## amorphous Hf53Sr47 oxide
r²SCAN+rVV10 results
remark: a learned potential made the glass
harmonic heat capacity (500 K): 0.361 J/(g K)
harmonic heat capacity (600 K): 0.370 J/(g K)

## zinc-blende CdS [F-43m, no. 216]
DFT-r2SCAN results
band gap's slope at 300 K (by vibrations at a fixed lattice): -0.44 meV/K
band gap's zero point shift (by vibrations at a fixed lattice): -85 meV
band gap's shift at 300 K (by vibrations at a fixed lattice): -184 meV

## Pd2Te3 [R-3m, no. 166]
Eliashberg theory (on r²SCAN's linear response, with PBEsol's spin-orbit correction) results
Sommerfeld coefficient γ in r2SCAN, with any correction for spin-orbit coupling: 6.61 mJ/(mol K²)
superconducting temperature by anisotropic Eliashberg theory in r2SCAN, with any correction for spin-orbit coupling: 0.6 K
electron-phonon coupling λ: 0.47
superconducting temperature by isotropic Eliashberg theory in r2SCAN, with any correction for spin-orbit coupling: 0.4 K
London penetration depth without defects in r2SCAN, with any correction for spin-orbit coupling: 59 nm
coherence length without defects in r2SCAN, with any correction for spin-orbit coupling: 1419 nm

## PtAgF5 [C2/c, no. 15]
r²SCAN+SOC results
remark: The undoped crystal's own electrons and holes change the coefficient by 10 μV/K or more up to 10²⁰ per cm³ at 600 K and up to 10²¹ at 900 K, and the second set's often at heavier doping and lower temperature too. Those values, of which some even have their sign reversed, hang on the gap, and on giving electrons and holes the same relaxation time. r2SCAN usually makes a gap too narrow. HSE06 gives these bands a gap of 1.82 eV; The holes are so heavy that they may hop rather than move in bands, which the calculation assumes
undoped Seebeck coefficient (best conducting, 300 K): -962 μV/K
undoped Seebeck coefficient (best conducting, 600 K): -562 μV/K
undoped Seebeck coefficient (best conducting, 900 K): -410 μV/K
undoped Seebeck coefficient (second, 300 K): 934 μV/K
undoped Seebeck coefficient (second, 600 K): 518 μV/K
undoped Seebeck coefficient (second, 900 K): 369 μV/K

## P-43m Cu3TaSe4(110) on Cmcm InBr(110)
r²SCAN+rVV10 with HSE06 band edges results
valence offset (film less substrate): -0.88 eV

## Ni2Co3IrRu2 [Pmmm, no. 47], +1.5% isotropic strain within the (001) plane
DFT (LDA) results
density of states within about 0.2 eV of the Fermi level: 1.383 states/eV per atom
spin polarisation near the Fermi level: -11.93 %
largest spin moment on one atom: 1.405 μB

## HgCsCl3 [P3_2, no. 145]
r²SCAN+rVV10 results
bulk modulus: 18 GPa

## 2H-MoS2 [P6_3/mmc, no. 194], F_S–N_S pair
DFT-HSE06 results
binding energy (positive if they attract) (F_S(+1) + N_S(-1) → F_S–N_S(0)): 1.03 eV
binding energy (positive if they attract) (F_S(0) + N_S(-1) → F_S–N_S(-1)): 0.47 eV